First-principles data

a learned potential, harmonic, at constant volume, on a structure that the potential relaxed and DFT didn't gives B₂OsTa₃W (Amm2, no. 38) a harmonic phonon heat capacity at 298 K calculated with a machine-learned potential of 145.6 J/(mol K).
r2SCAN gives Be₁₇Hf₂ (R-3m, no. 166) a formation energy relative to the convex hull of 0.0 meV atom⁻¹, a cohesion energy of 4.31 eV per atom, a density of states at the Fermi level of 0.16 per eV per atom, a band value of the electronic specific heat coefficient of 7.0 mJ/(mol K²), a D_calc of 4.83 g/cc and an E_form (SOC) of -0.244 eV per atom. When it is measured, the density is 4.78 g/cm³ (rhombohedral, X-ray density).
r²SCAN, harmonic predicts that chalcopyrite N₂SiZn has a r2SCAN ratio of the top to the bottom of the first phonon gap (1 if gapless) of 1.06, an E_ZPE (r2SCAN) of 93.5 meV atom⁻¹ and a DFT (r2SCAN) vibrational entropy at T = 298 K of 53.6 J/(mol K).
PBEsol predicts that AlRu (P4/mmm, no. 123) has a coefficient of linear expansion at 300 K averaged over the three principal axes of 7.848 ppm/K, a Grüneisen parameter at 300 K of 1.822, a constant-pressure heat capacity at 300 K of 45.88 J/(mol K) and an entropy at 298.15 K of 51.00 J/(mol K).
r2SCAN gives CuGa₃Zr₂ (P6₃/mmc, no. 194) a formation energy relative to the convex hull of 52 meV atom⁻¹, a cohesion energy of 4.51 eV per atom, a density of states at the Fermi level of 0.49 per eV per atom, a band value of the electronic specific heat coefficient of 6.96 mJ/(mol K²) and a D_calc of 7.66 g/cc.
r²SCAN+rVV10 predicts that Cs₂I₆KRb₃ (C2/m, no. 12) has a vibrational entropy S_vib at T = 50 K of 202 J/(mol K), a vibrational entropy S_vib at T = 100 K of 380 J/(mol K), a vibrational entropy S_vib at T = 200 K of 581 J/(mol K), a vibrational entropy S_vib at T = 298 K of 698 J/(mol K), a vibrational entropy S_vib at T = 600 K of 907 J/(mol K) and a vibrational entropy S_vib at T = 1000 K of 1060 J/(mol K).
PBEsol+DMFT gives Cu₂MoNi (P4/mmm, no. 123) an electronic specific heat coefficient of 20.972 mJ/(mol K²).
r2SCAN predicts that Al₅Sc₄Zr (P4/mmm, no. 123) has a formation energy relative to the convex hull of 46 meV atom⁻¹, a cohesion energy of 4.42 eV per atom, a density of states at the Fermi level of 0.49 per eV per atom, a band value of the electronic specific heat coefficient of 11.6 mJ/(mol K²) and a D_calc of 3.52 g/cc.